{"formula": "U2Co6Al19", "sg": "C2/m, no. 12", "xc": "DFT-r2SCAN", "density of states at the Fermi energy including spin-orbit interaction [per eV per atom]": 0.33}
{"formula": "WPt2", "sg": "Immm, no. 71", "xc": "DFT-r2SCAN", "free-carrier plasma frequency [eV]": 6.1, "rms Fermi velocity √⟨v_F²⟩ [×10⁶ m/s]": 0.62, "sum of the spin-up and spin-down DOS at the Fermi energy [per eV per atom]": 0.57, "electron–phonon coupling constant λ": 0.52, "electron–phonon transport coupling constant λ_tr": 0.64, "phonon energy at which the cumulative transport electron-phonon coupling reaches half its total [meV]": 15}
{"formula": "Tb3NiGe2", "sg": "Pnma", "xc": "DFT-r2SCAN", "ΔH_f [eV per atom]": -0.89}
{"formula": "Zr4CoSi", "sg": "P4/mcc, no. 124", "xc": "DFT-r2SCAN", "CIE 1976 lightness": 79, "CIE 1976 a* coordinate": 1, "CIELAB b* (+ yellow, − blue)": 2, "chroma C*": 3}
{"formula": "TiMoSi2C4", "sg": "P3m1, no. 156", "xc": "DFT-r2SCAN", "density of states within about 0.2 eV of the Fermi energy [states/eV per atom]": 0.225, "G_H [GPa]": 92.38, "Young's modulus E in the Hill approximation [GPa]": 241.0, "elastic stiffness c11 [GPa]": 359.6, "elastic stiffness c12 [GPa]": 138.7, "elastic stiffness c13 [GPa]": 122.1}
{"formula": "KNaBeGeCl6", "sg": "R3, no. 146", "xc": "PET-MAD-S 1.6+D3(BJ) (machine-learned potential)", "mean atomic volume [Å^3/atom]": 27.1}
{"formula": "zircon-type hafnium silicate", "case": "nitrogen incorporated on the oxygen sublattice complexed with aluminum incorporated on the silicon sublattice (N_{O}–Al_{Si})", "xc": "DFT-HSE06", "metastable (+1/0) donor level above the valence band [eV]": 1.68, "metastable (+1/0) donor level below the conduction band [eV]": 5.57, "metastable (0/−1) acceptor level above the valence band [eV]": 2.11, "metastable (0/−1) acceptor level below the conduction band [eV]": 5.13}
{"formula": "KSb(SO4)2", "sg": "P2_1/c, no. 14", "xc": "r2SCAN + spin-orbit coupling", "valence-band spin splitting [meV]": 0.00, "α (VB spin splitting) [eV Å]": 0.00, "spin splitting of the conduction band [meV]": 0.00, "spin-splitting parameter α of the conduction band [eV Å]": 0.00}
{"formula": "Zn2Ti3O8", "sg": "P4_332, no. 212", "case": "zinc on the titanium site (Zn_{Ti})", "xc": "r2SCAN with HSE06 band edges", "(−1/−2) double acceptor level above the valence band [eV]": 1.63, "(−1/−2) double acceptor level below the conduction band [eV]": 2.79}
{"formula": "pyrochlore calcium pyrotantalate", "xc": "DFT-r2SCAN", "high-frequency dielectric constant": 4.48, "ionic contribution to the dielectric constant": 57.1, "refraction index": 2.12, "linear birefringence": 0.000, "electronic zero-frequency reflectivity R(0)": 0.129, "optical polarizability [Å³ per formula unit]": 18.2}
{"formula": "Hf3PdNi2Al3", "sg": "P-62m, no. 189", "case": "(10-10) surface plane, 18.0 Å thin film", "xc": "DFT-r2SCAN", "mean nearest-neighbour (NN) spacing [Å]": 2.572, "z_max − z_min of the slab's atomic positions [Å]": 16.67, "closest atom–atom distance [Å]": 2.499}
{"formula": "Ti10AlSb5", "sg": "I422", "xc": "DFT-r2SCAN", "magnetic moment [μ_B/atom]": 0.06}
{"formula": "AgGaP2S6", "sg": "C2, no. 5", "xc": "r2SCAN+rVV10", "effective hole mass for density of states calculations [m_e]": 1.5, "N_V (300 K) [per cm³]": 4.4e+19, "energy separation ΔE to the next valence band [eV]": 0.32}
{"formula": "MgGaVO4", "sg": "Imma, no. 74", "xc": "r2SCAN+U", "magnetic moment [μ_B/atom]": 0.00}
{"formula": "ullmannite-type IrSbSe", "sg": "P2_13, no. 198", "measured": "density = 11.04 g/cm³ (pyrite type, 298 K, ordered, X-ray density)", "xc": "r2SCAN+rVV10", "density ρ [g/cc]": 10.92, "ΔE vs. competing phases [meV/atom]": -129, "cohesive energy (E_coh) [eV per atom]": 4.92}
{"formula": "film of cubic SrMg(110) on trigonal SrSb2O6(10-11)", "xc": "r2SCAN+rVV10", "minimum atom–atom distance between film and substrate [Å]": 1.93, "interfacial dipole energy [eV]": -1.36}
{"formula": "La2PdGe3", "sg": "Imm2, no. 44", "xc": "DFT-r2SCAN", "V_zz at the Pd nucleus [×10²¹ V/m²]": 14.6, "(V_xx − V_yy)/V_zz at the Pd site": 0.27, "magnitude of e²qQ/h at the Pd site [MHz]": 234, "position of the highest-frequency peak in the palladium NQR spectrum [MHz]": 69.1}
{"formula": "MgIn2Bi2", "sg": "Cm", "xc": "r2SCAN+rVV10", "imaginary part of the dielectric constant due to interband transitions at 3 eV": 18, "imaginary part of the dielectric constant due to interband transitions at 5 eV": 4.0}
{"formula": "Cr3Ge", "sg": "Fm-3m", "xc": "DFT-r2SCAN", "mean atomic volume [Å^3/atom]": 13.2}
{"formula": "Y4PdGa12", "sg": "Im-3m, no. 229", "xc": "DFT-r2SCAN", "high-energy cut-off of the phonon spectrum [meV]": 27}
{"formula": "In4P2AsSb", "sg": "I-42m, no. 121", "xc": "DFT-r2SCAN", "conduction-band effective mass [m_e]": 0.03}
{"formula": "CsKReF6", "sg": "P-31c, no. 163", "xc": "DFT-r2SCAN", "magnetic moment [μ_B/atom]": 0.33}
{"formula": "LiAlTe2", "sg": "I-42d", "xc": "r2SCAN+rVV10", "mean refractive index change per unit pressure [10⁻³ per GPa]": 14.48, "highest photoelastic stress coefficient [per TPa]": 41.14, "maximum acousto-optic figure of merit M_2 for longitudinal waves [10⁻¹⁵ s³/kg]": 11.84, "max. Brillouin FOM (n⁷p²/ρv) [10⁻⁹ m² s/kg]": 302}
{"formula": "BiInS3", "sg": "Pnma, no. 62", "case": "fluorine incorporated on the sulfur sublattice (F_{S}), Wyckoff 4c, x = 0.5, y = 0.25, z = 0.12, in the chemical potential limit that most favors the defect", "xc": "r2SCAN+rVV10 with HSE06 band edges", "defect formation energy at mid-gap [eV]": -0.16}
{"formula": "Rb2Ge2SbBi", "sg": "Cm", "xc": "DFT-r2SCAN", "maximum zone-centre vibrational frequency of the computational cell [cm-1]": 211.3}
{"formula": "Ti2VFe5B2", "sg": "P4/mbm, no. 127", "xc": "DFT-r2SCAN", "calculated electronic band gap [eV]": 0.00}
{"formula": "C20H36I2N4NiO2", "sg": "P-1, no. 2", "xc": "r2SCAN+rVV10", "K/μ": 2.07, "compressional wave velocity [km/s]": 3.20, "speed of sound (transverse waves) [km/s]": 1.73, "Debye-averaged speed of sound [km/s]": 1.93, "T_D [K]": 274, "minimal lattice thermal conductivity (k_min) [W/mK]": 0.84}
{"formula": "C3H6BiN9O", "sg": "P2_1/c, no. 14", "xc": "r2SCAN+rVV10", "pressure coefficient of the band gap dE_g/dP [meV/GPa]": -78.7, "calculated derivative of the band gap with respect to ln V [eV]": 1.61, "calculated direct-gap volume deformation potential a_V [eV]": 1.18, "inverse volume compressibility [GPa]": 20.4}
{"formula": "TiSnO4", "sg": "Cm", "case": "Fe on Sn's site, site 2a at 0.68 0 0.65", "xc": "r2SCAN with HSE06 band edges", "remark": "further charges may be stable", "zero-phonon line (ZPL) for electron capture at q = 0 [eV]": 2.35, "relaxation energy for electron capture in charge state 0 [eV]": 1.17, "average phonon energy ⟨ħω⟩ for electron trapping at a defect of charge 0 [meV]": 70, "lower bound on the Huang–Rhys factor S for electron capture in charge state 0": 16.7, "classical electron capture barrier for charge state 0 [eV]": 0.29, "luminescence band maximum for radiative capture of an electron by the defect with charge 0 [eV]": 1.18}
{"formula": "Ac3Cu2Si4", "sg": "C2/m, no. 12", "xc": "Ziman's formula (on r2SCAN's electron-phonon coupling, with PBEsol's spin-orbit correction)", "phonon-limited TCR at 300 K (r2SCAN, including any SOC correction) [% per K]": 0.374}
{"formula": "YIn(BO3)2", "sg": "R-3, no. 148", "xc": "HSE06 with spin-orbit coupling where it matters, at 300 K", "density of states effective mass for electrons m_de with the HSE06 hybrid functional [m_e]": 0.60}
{"formula": "hexagonal Ge2Sb2Te5", "sg": "P-3m1", "measured": "optical gap = 0.5 eV (hexagonal)", "xc": "GW (G0W0 from HSE06)", "calculated electronic band gap [eV]": 0.63}